{"formula": "strontium tellurite", "sg": "#14", "xc": "DFT-r2SCAN", "unit-cell volume [Å³]": 343.5, "number of atoms in the cell": 20}
{"formula": "In8P7As", "sg": "R3", "xc": "PBE+D4", "unit cell volume (hexagonal axes) [Å³]": 1128, "number of formula units Z": 3, "volume per atom [Å³]": 23.50}
{"formula": "Nb2W2Se5Te3", "sg": "#156", "xc": "rev-vdW-DF2", "unit cell volume [Å³]": 275.7, "number of formula units Z": 1}
{"formula": "Na3Ni3MnO8", "sg": "#12", "xc": "r²SCAN+U", "volume of the unit cell (Z = 2) [Å³]": 313.5, "volume per atom [Å³]": 10.45}